DFT results

Compound	Theory	Shortest distance across [Å]
I41md TaAs(001) on I4/mmm NbGa3(001)	r²SCAN+rVV10	2.59